Simulation summary

TlBiTe2 (thallium bismuth telluride) (R-3m), at the r2SCAN+rVV10 geometry / B3LYP / theoretical lowest direct bandgap 1.08 eV
(H5O2)2(SeO4) (P-421c) / DFT-HSE06 / theoretical lowest direct bandgap 6.50 eV / theoretical band-gap energy (incl. SOC) 6.50 eV